Computed values

At the CHGNet 0.3.0 (machine-learned potential) level, orthorhombic GaO3Sc [No. 62] shows a volume of the conventional unit cell (20 atoms) of 207.6 Å³.

According to MS2, zinc-blende GaP [F-43m] has a volume of the unit cell of 162.6 Å³ and a number of formula units Z of 4.

At the r2SCAN+D3(BJ) level, trigonal CsF6GeLi [No. 149] shows a unit cell volume (9 atoms) of 149.5 Å³.

At the SevenNet-l3i5 (machine-learned potential) level, tetragonal Ca5Mg [No. 123] (remark: doubtful: it relaxed to a cell whose proportions differ from the given one's by over 8%) shows a unit-cell volume of 232.3 Å³ and a number of formula units Z of 1.